Crystal & Symmetry & Theory & Result \\
\hline
Ag3Zn4F12 & Im-3 & r2SCAN & centroid of the Ag-projected phonon DOS 100 cm⁻¹; centroid of the Zn-projected phonon DOS 185 cm⁻¹; centroid of the F-projected phonon DOS 249 cm⁻¹ \\
NaScS$_{2}$ & R$\bar{3}$m & r2SCAN & centroid of the Na-projected phonon DOS 164 cm⁻¹; centroid of the Sc-projected phonon DOS 209 cm⁻¹; centroid of the S-projected phonon DOS 234 cm⁻¹ \\
BaDyCuTe3 & Cmcm & r2SCAN+rVV10 & centroid of the Ba-projected phonon DOS 78 cm⁻¹; centroid of the Dy-projected phonon DOS 95 cm⁻¹; centroid of the Cu-projected phonon DOS 102 cm⁻¹; centroid of the Te-projected phonon DOS 104 cm⁻¹ \\
Sc$_{6}$SeO$_{12}$ & R$\bar{3}$ & r2SCAN & centroid of the Sc-projected phonon DOS 279 cm⁻¹; centroid of the Se-projected phonon DOS 322 cm⁻¹; centroid of the O-projected phonon DOS 456 cm⁻¹ \\
AgBiSCl2 & Cmcm & r2SCAN & centroid of the Ag-projected phonon DOS 68 cm⁻¹; centroid of the Bi-projected phonon DOS 73 cm⁻¹; centroid of the S-projected phonon DOS 250 cm⁻¹; centroid of the Cl-projected phonon DOS 142 cm⁻¹ \\
epsilon-Bi$_{2}$O$_{3}$ & - & r2SCAN & centroid of the Bi-projected phonon DOS 109 cm⁻¹; centroid of the O-projected phonon DOS 380 cm⁻¹ \\
Tb$_{5}$O$_{4}$(SeO$_{3}$)$_{2}$Cl$_{3}$ & C2/m & r2SCAN & centroid of the Tb-projected phonon DOS 136 cm⁻¹; centroid of the Se-projected phonon DOS 265 cm⁻¹; centroid of the Cl-projected phonon DOS 148 cm⁻¹; centroid of the O-projected phonon DOS 430 cm⁻¹ \\
LiCu$_{2}$BP$_{2}$O$_{8}$(OH)$_{2}$ & C2/c & r2SCAN & centroid of the Li-projected phonon DOS 309 cm⁻¹; centroid of the Cu-projected phonon DOS 199 cm⁻¹; centroid of the H-projected phonon DOS 1690 cm⁻¹; centroid of the B-projected phonon DOS 846 cm⁻¹; centroid of the P-projected phonon DOS 638 cm⁻¹; centroid of the O-projected phonon DOS 529 cm⁻¹ \\